Cr2V2SiB6 (Cmmm) by r²SCAN → total spin moment 0.00 μB/formula unit
Al3Be3C3N (R3m) by r²SCAN → total spin moment 0.00 μB/formula unit
MgWO4 (magnesium wolframate) (Cmmm) by r²SCAN+U → total spin moment 0.00 μB/formula unit
NiAs-type CrSb (P63/mmc) by PBE (remark: other calculations of this phase find no net moment) → total spin moment 2.49 μB/formula unit
V2Cr2Cs2O9 (P1) by r²SCAN (remark: another spin order may be lower) → total spin moment 5.99 μB/formula unit
CrMnS2 (R-3m) by r²SCAN → total spin moment 0.00 μB/formula unit
MoTe2 (molybdenum(IV) telluride) (R3m) by HSE06+D3 → total spin moment 0.00 μB/formula unit
Cs3YBiSb (Pccm) by r²SCAN → total spin moment 0.00 μB/formula unit
RuFe2Co3O8 (Cm) by r²SCAN (remark: another spin order may be lower) → total spin moment 0.99 μB/formula unit
MgKBr3 (Pnma) by r²SCAN+rVV10 → total spin moment 0.00 μB/formula unit
Zn2ThLiSi2 (P-3m1) by PBE → total spin moment 0.00 μB/formula unit
ZrCoH3 (Cmcm) by PBEsol → total spin moment 0.36 μB/formula unit